Simulation summary

Compound & Space group & Case & Method & Remark & Calculated band gap [eV] & measured \\
\hline
CuPN2 & I-42d & -2.4% uniaxial strain along [001] & LDA & - & 1.76 & - \\
Ag1 Te1 Tl1 & Pnma & (001) plane strained biaxially by -0.8% & PBE0 & - & 1.64 & - \\
K4 Pu3 S8 Sb1 & R-3m & - & HSE06 & - & 2.43 & - \\
F6 Sr1 Te1 & C2/m & (100)-oriented surface, 8.9 Å slab & mBEEF & - & 5.32 & - \\
Co1 O14 S2 Te2 Yb2 & P-1 & - & HSE06 & - & 3.27 & - \\
Hg1 O6 Pu1 Rb2 & C2/m & - & HSE06 & - & 0.09 & - \\
Hf4BN2 & Cmcm & - & r²SCAN & - & 0.00 & - \\
Ge2 Np1 O8 Rb3 & C2/m & - & r²SCAN+U & - & 1.77 & - \\
BeHg2SSe2 & Cmc21 & - & HSE06 & - & 1.31 & - \\
O3 Sr1 W1 & Imma & - & r²SCAN & doubtful & 0.00 & - \\
thulium oxysulfide & P-3m1 & - & HSE06 & 4f levels left out & 4.18 & - \\
As1 Cu1 Ga2 Se2 & Cmc21 & (110)-oriented surface, 11.9 Å slab & HSE06 & - & 1.40 & - \\
rutile SnO2 & P42/mnm & -0.75% biaxial strain in the (100) plane & ωB97X & - & 7.92 & unstrained SnO2 (P42/mnm): band gap 3.6 eV (bulk) \\
Li3 Rb1 Se2 & C2/m & - & HSE06 & - & 3.51 & - \\